Computed values

- CeCo4B (P6/mmm), no spin: r²SCAN theoretical density 8.96 g/cm^3, atomisation energy per atom 4.94 eV atom⁻¹, density of states at the Fermi level 1.19 per eV per atom
- CrGeLiS4 (Imma): r²SCAN theoretical density 3.46 g/cm^3, energy relative to the most stable decomposition products 93 meV atom⁻¹, atomisation energy per atom 3.79 eV atom⁻¹
- KBH4 (P63mc): PBE theoretical density 1.05 g/cm^3, energy relative to the most stable decomposition products 8 meV atom⁻¹, atomisation energy per atom 3.09 eV atom⁻¹ [experimental value: KBH4 (Fm-3m): density = 1.178 g/cm³]
- Fe2OBr4 (C2/m): r²SCAN+U+rVV10 theoretical density 3.77 g/cm^3
- AgCl3Cs2 (P6_3/mmc): r²SCAN+rVV10 theoretical density 3.68 g/cm^3, energy relative to the most stable decomposition products 110 meV atom⁻¹, atomisation energy per atom 3.13 eV atom⁻¹
- LiBaP7 (R3m): r²SCAN theoretical density 2.44 g/cm^3, energy relative to the most stable decomposition products 113 meV atom⁻¹, atomisation energy per atom 3.48 eV atom⁻¹
- KLaS2 (R-3m): r²SCAN+rVV10 theoretical density 3.51 g/cm^3, energy relative to the most stable decomposition products -108 meV atom⁻¹, atomisation energy per atom 5.03 eV atom⁻¹
- Nb3O6Sr (P6_322): r²SCAN theoretical density 5.44 g/cm^3, energy relative to the most stable decomposition products 16 meV atom⁻¹, atomisation energy per atom 6.68 eV atom⁻¹, density of states at the Fermi level 0.21 per eV per atom
- SeTa2 (P4/nmm): optB86b-vdW theoretical density 12.91 g/cm^3, energy relative to the most stable decomposition products -21 meV atom⁻¹, density of states at the Fermi level 0.69 per eV per atom
- CuLaOSe (P4/nmm): r²SCAN+rVV10 theoretical density 6.92 g/cm^3, energy relative to the most stable decomposition products -48 meV atom⁻¹, atomisation energy per atom 5.73 eV atom⁻¹
- F5Hg3OTa (P1): r²SCAN+D4 theoretical density 8.27 g/cm^3, energy relative to the most stable decomposition products -7 meV atom⁻¹
- BH4Li (Cc): r²SCAN theoretical density 0.73 g/cm^3, energy relative to the most stable decomposition products 19 meV atom⁻¹, atomisation energy per atom 3.21 eV atom⁻¹ [experimental value: BH4Li (orthorhombic, Pnma): density = 0.66 g/cm³]